a learned potential, Reuss's bound at 300 K, on a structure that the potential relaxed and DFT didn't gives Be3(BO3)(CO3)(OH) (space group P1) a Reuss bulk modulus at 300 K from a machine-learning interatomic potential of 97.8 GPa.